{"formula": "Y3TiO6", "sg": "#189", "xc": "r²SCAN", "conventional cell volume (Z = 1) [Å³]": 171.1}
{"formula": "HfCuZn4", "sg": "P4/mmm", "xc": "r²SCAN", "conventional cell volume [Å³]": 87.84, "number of formula units Z": 1}
{"formula": "TmMn6Ga2Sn4", "sg": "#191", "xc": "r²SCAN", "unit cell volume [Å³]": 233.9, "number of formula units Z": 1}
{"formula": "Mg2Y2LuIn", "sg": "#164", "xc": "r2SCAN+D3(BJ)-ATM", "cell volume (Z = 1) [Å³]": 155.6}
{"formula": "4H-ZnSe", "sg": "P63mc", "xc": "PBE", "unit-cell volume [Å³]": 188.9, "number of formula units Z": 4, "volume per atom [Å³]": 23.61}
{"formula": "Ti3Ru3IrPt2Sn3", "sg": "#44", "xc": "PBEsol", "unit cell volume (24 atoms) [Å³]": 373.0}
{"formula": "SiGe", "sg": "P63mc", "xc": "Tersoff (force field)", "unit cell volume (12 atoms) [Å³]": 255.2}
{"formula": "Fe5V(PO4)6", "sg": "#146", "xc": "r2SCAN+U", "volume of the conventional unit cell (hexagonal axes, 108 atoms) [Å³]": 1291}